CaNpP2O8 (space group C2, #5) / r2SCAN meta-GGA / total magnetic moment 3.0 μB per formula unit
WSi (space group I41/amd) / DFT (PBE) / net magnetic moment 0.00 μB per formula unit
RuCoV2 (space group P4/mmm, #123) / HSE06 hybrid DFT (remark: another spin order may be lower) / total magnetization 3.04 μB per formula unit
Pt5Fe (space group Cmmm, #65) / DFT-LDA / total magnetization 4.36 μB per formula unit
Mn2FeB2 (space group I-4m2) / r2SCAN meta-GGA / magnetic moment per formula unit 6.78 μB
Fe4Ir2GaGe (space group P-4m2) / r2SCAN meta-GGA / total magnetic moment per formula unit 11.19 μB
Zn2Au3PdZr2 (space group P4/nmm, #129) / DFT (PBE) / magnetic moment per formula unit 0.00 μB
MoLi2NaF6 (space group R-3, #148) / optB88-vdW (remark: another spin order may be lower) / net moment per formula unit 3.0 μB